First-principles data

At the r2SCAN level, Ag2AuF (P4/mmm) shows a reflectivity at 450 nm of 33 %, a reflectivity at 550 nm of 60 %, a reflectivity at 633 nm of 69 % and a reflectivity at 650 nm of 69 %. At the r²SCAN+rVV10 with HSE06 band edges level, hexagonal AlN (11-20) on top of rhombohedral NaNO3 (10-11), lattice match 2 shows a valence band discontinuity ΔE_v (positive if higher in AlN) of 1.74 eV and a conduction band discontinuity ΔE_c (positive if higher in AlN) of 2.26 eV. At the HSE06 level, B5N3As2 (Imm2) (remark: doubtful: it includes the strain energy of another functional's geometry) shows a formation energy from the elements of -0.23 eV atom⁻¹. At the r²SCAN+U+rVV10 level, Rb2Fe2Br7 (P1) shows a Curie–Weiss θ of -58 K. According to r2SCAN, Ca4Bi6O13 (Amm2) has a Ca root mean square displacement (1D RMSD) at 0 K of 0.048 Å, a Bi root mean square displacement (1D RMSD) at 0 K of 0.032 Å and an O root mean square displacement (1D RMSD) at 0 K of 0.063 Å. According to HSE06, RbPaBr5 (C2/c) has a calculated smallest direct gap of 3.22 eV. At the r2SCAN level, V6W5Al (Cmmm) shows a nearest-neighbour V–W distance of 2.62 Å and a nearest-neighbour V–Al distance of 2.68 Å. At the r²SCAN+rVV10 level, Rb4BiNp3Te8 (R-3m) shows an absolute value of the spin moment μ_S at the Np site (SOC included) of 3.71 Bohr magnetons and a total m_s (with SOC) of 3.88 μB per formula unit. According to r2SCAN, Ti5CuSb3 (P63/mcm) has an average net Bader charge per Ti atom of 1.11 e, an average net Bader charge per Cu atom of -1.01 e and an average net Bader charge per Sb atom of -1.51 e. At the r2SCAN level, ZrTaCo (Fddd) shows a mean Bader basin volume V_Bader of Zr of 15.1 Å3, a mean Bader basin volume V_Bader of Ta of 18.8 Å3 and a mean Bader basin volume V_Bader of Co of 15.9 Å3. At the r2SCAN level, ZnBeS2 (I-42d) shows a high-frequency dielectric constant ε_∞ of 5.23, a vibrational part of the static dielectric constant of 2.79, a n of 2.29, a double refraction of 0.029, a reflectance R (hν < E_g) of 0.153 and an optical polarizability of 9.39 Å³ per formula unit. At the r²SCAN+rVV10 and r²SCAN level, CaYCuTe2Se (Cmcm) shows an electron Fröhlich parameter α_e of 1.14, an electron polaron binding energy of 28 meV, a polaronic electron mass of 0.75 m0, a Fröhlich coupling constant α for holes of 0.969, a binding energy of the hole polaron of 24 meV and a polaron-renormalised hole mass of 0.56 m0.